Simulation summary

- Cd4SeS2Te (Cm): r2SCAN cell volume V (16 atoms) 457.2 Å³
- MgAu2Ga (P6_3/mmc): r2SCAN cell volume V (Z = 2) 144.7 Å³, volume per atom 18.09 Å³
- Pb3SnS4 (C2/c): PBEsol cell volume V (Z = 4) 804.2 Å³
- ordered Al0.5Ga0.5As (P3m1): r2SCAN cell volume V 91.31 Å³, number of atoms in the cell 4
- ZnSiN2 (zinc silicon nitride) (R-3m): LDA cell volume V (hexagonal axes, 12 atoms) 100.3 Å³
- CuAu-ordered silver indium sulfide: r2SCAN cell volume V 98.24 Å³, number of atoms in the cell 4
- ordered Ta0.5Nb0.5N (Pm): r2SCAN cell volume V 137.3 Å³, number of atoms in the cell 12
- fcc cesium: vdW-DF3-opt2 cell volume V 421.5 Å³, number of atoms in the cell 4